Simulation summary

G0W0+BSE predicts that cubic ZnO$_2$ (remark: doubtful: the k-points may have missed a band edge, or a crossing of bands) has an excitation energy of the lowest-lying bright excitonic state of 4.535 eV.

HSE06+BSE gives C4 Cl3 Co1 O4 Si1 (R3, No. 146) (at 1.5 gigapascals) an excitation energy of the lowest-lying bright excitonic state of 3.269 eV and an index of refraction n at a wavelength of 589 nm accounting for electron-hole attraction of 1.894.

HSE06+BSE gives B2 O6 Pt1 Sr1 (R$\bar{3}$, No. 148) ((11$\bar{2}$0) in-plane biaxial strain of +2%) an excitation energy of the lowest-lying bright excitonic state of 3.484 eV.

HSE06+BSE predicts that Na2LiRhCl6 (R3) (+1.6% uniaxial strain along [0001]) has an excitation energy of the lowest-lying bright excitonic state of 2.933 eV.